Simulation summary

r2SCAN+U gives MnO12V4 (space group P1) a mean atomic volume of 10.9 Å³ per atom.

r2SCAN shifted to the HSE06 gap predicts that BaHf(PO4)2 (space group C2/m) has a lowest photon energy with direct absorption coefficient α_dir ≥ 1 μm⁻¹ of 6.94 eV, a calculated absorption threshold measured from the band-gap energy of 0.12 eV, a lowest photon energy with direct absorption coefficient α_dir ≥ 10 μm⁻¹ of 7.36 eV, an α_dir(589 nm) of 0.00 per μm and a limiting efficiency of a 0.5-micrometre-thick solar cell based on the direct absorption spectrum of 0.0 %.

r2SCAN meta-GGA predicts that VW4Cr3 (space group P4/mmm) has a heat of formation of 0.08 eV per atom.

r2SCAN+U gives quadruple perovskite Cu3Fe4O12Tb a heat of formation of -1.62 eV per atom.

r2SCAN meta-GGA predicts that F3Ge (space group Fm-3m) has a compression modulus of 70 GPa.

r2SCAN meta-GGA gives ScNbAs2 (space group R3m) a total solar absorptance of an opaque surface of 50 %, a light transmittance τv of a 10 nm layer of 25 %, a hyperbolic spectral bandwidth Δ(ħω) of 0.00 eV and a ⟨ε2^inter⟩ (800–2500 nm) of 18.

DFT-LDA gives the (11-20) surface plane of Cl6CrRbV (space group P312) (12.4 Å thin film) a magnetic moment per atom of 0.67 Bohr magnetons per atom.

r2SCAN meta-GGA gives BaCu2In (space group P63/mmc) a heat of formation of -0.20 eV per atom.

DFT (PBEsol) gives Nb4CoPtAl6 (space group P-3m1) (-0.8% biaxial strain in the (0001) plane) a mean atomic volume of 14.8 Å³ per atom.

r2SCAN+rVV10 predicts that RaCa2As2 (space group P-3m1) has an electron density-of-states effective mass of 1.3 m_e, a NC (300 K) of 3.9e+19 cm⁻³, an energy distance from the lowest conduction band to the next of 1.35 eV, a valence-band hole effective mass of 2.2 m_e, a m*_DOS,h of 9.9 m_e and an effective valence band density of states (300 K) of 7.8e+20 cm⁻³.

DFT-LDA predicts that AlGaInP3 (space group Cmc21) has a heat of formation of -0.41 eV per atom.

r2SCAN+rVV10 with HSE06 band edges predicts that a Pmn21 Cu2CdSiSe4(010)/Fm-3m Mg2Si(111) heterostructure has a ΔEv (Cu2CdSiSe4 relative to Mg2Si) of -1.38 eV and a ΔEc (Cu2CdSiSe4 relative to Mg2Si) of -0.34 eV.